S1 W2 (#12), on the lattice of W2Se by GGA-PBEsol → near-Fermi-level density of states (DOS, window half-width ≈ 0.4 eV) 0.595 states/eV per atom